Simulation summary

C15 Co2Ta in Fd-3m was studied in PBEsol, where its unit cell volume (24 atoms) equals 293.2 Å³.

Within r2SCAN, monoclinic Al2Pd5 in C2/c is found to have a volume of the conventional unit cell (Z = 4) of 408.6 Å³.

monoclinic Al18HfMgO40Zn10 in C2/m was studied in r2SCAN, where its unit-cell volume (140 atoms) equals 1354 Å³ and its volume per atom equals 9.670 Å³.

tetragonal Ca2LaY in P4mm was studied in HSE06, where its conventional cell volume (4 atoms) equals 159.5 Å³.

Within PET-MAD-S 1.6 (machine-learned potential), orthorhombic ordered ZnSe0.6Te0.4 in Imm2 is found to have a cell volume of 498.6 Å³, a number of atoms in the cell of 20 and a volume per atom of 24.93 Å³.

Within LDA, tetragonal AgBi4Ni in P4/mmm is found to have a unit cell volume (Z = 1) of 152.2 Å³.

Gd2RhAl6Si4 in R-3m was studied in r2SCAN, where its unit cell volume (hexagonal axes, 39 atoms) equals 757.8 Å³.

Within SevenNet-0 (machine-learned potential), monoclinic InN8ScY6 in C2/m is found to have a unit cell volume of 455.7 Å³, a number of atoms in the cell of 32 and a volume per atom of 14.24 Å³.

rhombohedral GeSi2Sn in R-3m was studied in PET-MAD-S 1.6 (machine-learned potential), where its unit cell volume (hexagonal axes) equals 583.5 Å³ and its number of formula units Z equals 6.

Within PBEsol, orthorhombic Hf3In2Mg2Zr in Fmmm is found to have a volume of the conventional unit cell of 665.2 Å³ and a number of atoms in the cell of 32.

Within HISS, tetragonal InZnZr2 in P4/mmm is found to have a conventional cell volume (4 atoms) of 80.46 Å³.

Within r²SCAN+U+rVV10, triclinic Cl4I2NbW in P-1 is found to have a cell volume V of 237.2 Å³ and a number of formula units Z of 1.